Interstitial O (O_{i}) in a-O-Ge (33.3 at.% Ge, balance O) was studied in DFT-HSE06 (remark: this method failed its lab check; a learned potential made the glass), where its site-to-site spread (1σ) of the (+1/0) transition level above the valence band maximum equals 0.13 eV, its site-to-site spread (1σ) of the (0/-1) transition level above the valence band maximum equals 0.29 eV, its site-to-site spread (1σ) of the (-1/-2) transition level above the valence band maximum equals 0.34 eV and its site-to-site spread (1σ) of the (0/-2) transition level above the valence band maximum equals 0.31 eV.

Within DFT-HSE06, interstitial Ni in amorphous HfSiO4 (remark: this method failed its lab check; a learned potential made the glass; the carrier often lies away from the defect) is found to have a site-to-site spread (1σ) of the (+3/+2) transition level above the valence band maximum of 0.32 eV.